According to HSE06+D3(BJ), C6F6 in P2_1/c has a volume of the unit cell of 312.3 Å³, a number of formula units Z of 2 and a volume per atom of 13.01 Å³.

According to PBEsol, ZrMo3Hf2Ta2C4N4 in C2/m has a volume of the conventional unit cell of 350.2 Å³ and a number of formula units Z of 2.

At the r²SCAN+D3 level, NaBaAsS3 in P-3 shows a unit cell volume of 310.7 Å³ and a number of atoms in the cell of 12.

According to r2SCAN, BaCa2AgF8 in P-1 has a cell volume (12 atoms) of 182.8 Å³.

According to r2SCAN, Re2Al2GeSi in P4mm has a unit cell volume of 83.40 Å³ and a number of formula units Z of 1.

At the PBE level, B2 PtTi shows a unit cell volume of 32.09 Å³ and a number of formula units Z of 1.

At the HSE06+D3 level, tetragonal BiOCl in P4/nmm shows a unit cell volume (6 atoms) of 107.8 Å³.

According to LAK, SnC7 in P-43m has a cell volume V (8 atoms) of 66.28 Å³.

According to EAM (force field), Ta4FeCo in I422 has a unit cell volume of 188.7 Å³, a number of formula units Z of 2 and a volume per atom of 15.72 Å³.

At the PET-OMat-S (machine-learned potential) level, CoPdSi4 in R-3m shows a unit cell volume (hexagonal axes, 36 atoms) of 520.7 Å³ and a volume per atom of 14.46 Å³.

According to r2SCAN, GdBi4O8 in Cm has a unit-cell volume (26 atoms) of 425.6 Å³ and a volume per atom of 16.37 Å³.

At the r2SCAN level, LaYCu3 in Cmcm shows a volume of the unit cell (Z = 4) of 421.2 Å³ and a volume per atom of 21.06 Å³.

At the r2SCAN level, Na3PaF8 in I4/mmm shows a volume of the unit cell (24 atoms) of 318.0 Å³ and a volume per atom of 13.25 Å³.

According to GFN1-xTB (tight binding), Si7C in R3 has a cell volume V (hexagonal axes) of 416.2 Å³ and a number of atoms in the cell of 24.

According to MEAM (force field), CoNiAl2 in P4/mmm has a cell volume (Z = 1) of 47.36 Å³ and a volume per atom of 11.84 Å³.

At the MACE-MPA-0 (machine-learned potential) level, KB3S5 in P1 shows a unit cell volume (9 atoms) of 194.2 Å³.